Calculated properties

PET-OMat-S+D3(BJ) (machine-learned potential) gives VSeBr (space group P21/m) a volume of 22 Å³/atom.
r2SCAN gives Dy5Ge3C (space group P63/mcm) a states at the Fermi level per eV per atom of its element (Dy 5d) of 0.70, a states at the Fermi level per eV per atom of its element (Ge 4s) of 0.007, a states at the Fermi level per eV per atom of its element (Ge 4p) of 0.69 and a states at the Fermi level per eV per atom of its element (C 2p) of 0.79.
HSE06 predicts that substitutional Ag on the Cu site in KNa2Cu3P2 (space group R-3m) (site fraction 1/12) has a substitution energy of 0.3 eV.
r2SCAN+D3(BJ) gives Y2H2ClI3 (space group P3m1) a volume of 25 Å³/atom.
r2SCAN gives Eu2ZnP2 (space group Cmc21) a resistivity times mean free path along worst axis of 418 ×10⁻¹⁶ Ω m² and a spin polarisation of current of 96 %.
r2SCAN predicts that RhPdAgIn (space group F-43m) has a states at the Fermi level per eV per atom of its element (Rh 4d) of 0.30, a states at the Fermi level per eV per atom of its element (Pd 4d) of 0.077, a states at the Fermi level per eV per atom of its element (Ag 4d) of 0.055, a states at the Fermi level per eV per atom of its element (In 5s) of 0.034 and a states at the Fermi level per eV per atom of its element (In 5p) of 0.17.
r2SCAN predicts that the NbCoRuZn (1 0 0) surface (space group F-43m) (terminated by half a plane of CoRu, with NbZn beneath) has an outer atoms move out from slab middle (Co) of -0.20 Å and an outer atoms move out from slab middle (Ru) of -0.19 Å.
mBEEF predicts that a neutral Hf vacancy in HfNbZn2 (space group P4/mmm) (32-atom cell) has a density of states within about 0.4 eV of the Fermi level of 0.672 states/eV per atom.
r2SCAN gives Fr3KF4 (space group Cmmm) a hole mass (along a) of 1.5 m_e, a hole mass (along c) of 1.6 m_e and a hole mass (along b) of 9.8 m_e.
r2SCAN predicts that Pt5CuSi (space group P4/mmm) has a formation energy of -0.4 eV/atom.
HSE06 gives C19H24N4O2 (space group P1) a calculated least direct gap of 4.94 eV and a calculated band gap with spin-orbit coupling of 4.86 eV.
r2SCAN+rVV10 predicts that Cs4CuP2 (space group R-3m) has a net magnetic moment of 0.1 μB/atom.
r2SCAN+rVV10 predicts that AgCu2ZrCl8 (space group P-1) has an energy above hull of 22 meV/atom, a cohesive energy of 3.63 eV/atom and a density of 3.60 g/cm³.
HISS gives CsTlTcFCl5 (space group P42mc) (remark: doubtful: it includes the strain energy of another functional's geometry) an energy relative to the Imm2 order of -1.428 meV/atom.
DSH gives SrGeSO6 (space group P312) a calculated band gap of 7.7 eV.
r2SCAN gives CaPdAs (space group I41md) a nearest neighbours (Pd–As) of 2.44 Å and a nearest neighbours (Ca–As) of 3.16 Å.